Computed values

At the GGA-PBEsol level, BiSbSTe2 (space group Pm, No. 6) shows a cell volume of 305.2 Å³ and a number of atoms in the cell of 10.
According to PET-OMat-S (machine-learned potential), NaTaO3 (space group R3c) has a unit cell volume (hexagonal axes, 30 atoms) of 366.8 Å³.
At the PET-OMat-S (machine-learned potential) level, cadmium diarsenide (space group I4_122, No. 98) shows a cell volume (Z = 4) of 319.6 Å³ and a volume per atom of 26.63 Å³.
According to PET-OMat-S (machine-learned potential), Cs2PbHfSe4 (space group P2/m, No. 10) has a cell volume V (Z = 1) of 264.4 Å³.
According to GGA-PBEsol, Sc2B3N5 (space group R3m, No. 160) has a unit-cell volume (hexagonal axes) of 263.8 Å³ and a number of formula units Z of 3.
According to MACE-MPA-0 (machine-learned potential), Ba2CoAgN2 (space group Pmmm, No. 47) has a conventional cell volume of 125.4 Å³ and a number of formula units Z of 1.
According to r²SCAN+U, Li3Mn2OsO6 (space group C2/m, No. 12) has a cell volume of 236.6 Å³ and a number of formula units Z of 2.
According to r²SCAN, La2Ir3ZnSn4 (space group P-4m2) has a conventional cell volume of 223.0 Å³ and a number of atoms in the cell of 10.
At the r²SCAN level, TiCrCSi (space group R3m) shows a unit cell volume (hexagonal axes) of 142.2 Å³ and a number of atoms in the cell of 12.
At the LDA level, RuAu3Al4 (space group P4/mmm) shows a cell volume V (Z = 1) of 117.8 Å³ and a volume per atom of 14.72 Å³.
According to GGA-PBEsol, YSc2Al3N6 (space group Cm) has a unit-cell volume of 251.9 Å³ and a number of atoms in the cell of 24.
According to r²SCAN, Sr2Ir2GaSi (space group P4mm, No. 99) has a unit-cell volume (6 atoms) of 139.1 Å³.
According to MACE-MPA-0 (machine-learned potential), CoNiSi4 (space group P4/nmm, No. 129) has a unit cell volume of 158.2 Å³ and a number of atoms in the cell of 12.
At the r²SCAN level, ScCoC2 (space group P4/nmm) shows a unit cell volume (Z = 2) of 80.00 Å³.
At the r²SCAN level, RbCd4Tl (space group Cmcm, No. 63) shows a volume of the unit cell (24 atoms) of 709.7 Å³ and a volume per atom of 29.57 Å³.
At the revPBE level, FeNiF4 (space group Cmmm, No. 65) shows a unit cell volume (Z = 2) of 150.2 Å³.
According to r²SCAN+D3(BJ)-ATM, ordered AgGa0.5Al0.5O2 (space group Pmma, No. 51) has a volume of the unit cell of 182.6 Å³, a number of atoms in the cell of 16 and a volume per atom of 11.41 Å³.
At the GAM level, ordered Ba2Sb0.5P0.5 (space group P4/mmm, No. 123) shows a unit-cell volume of 264.9 Å³ and a number of atoms in the cell of 6.
At the r²SCAN level, Lu3AuO6 (space group C2/m, No. 12) shows a unit-cell volume (Z = 2) of 271.4 Å³.
According to r²SCAN, CaCu5 (space group P6/mmm) has a cell volume V of 88.97 Å³ and a number of atoms in the cell of 6.
At the r²SCAN+rVV10 level, In3GaSb2Se4 (space group R3m) shows a cell volume (hexagonal axes) of 893.1 Å³ and a number of atoms in the cell of 30.
According to MACE-MPA-0 (machine-learned potential), Tl2MnSnTe4 (space group I-42m, No. 121) has a unit cell volume (Z = 2) of 549.0 Å³ and a volume per atom of 34.31 Å³.
At the GGA-PBEsol level, Hf2Zr2CN3 (space group P4mm) shows a unit cell volume of 94.70 Å³ and a number of formula units Z of 1.
According to GGA-PBEsol, GeSiAs2O (space group Cc, No. 9) has a unit cell volume of 408.0 Å³ and a number of atoms in the cell of 20.